DFT results

BaTiV2O8 in P-3m1
functional: GGA-PBEsol
formation energy: -2.83 eV/atom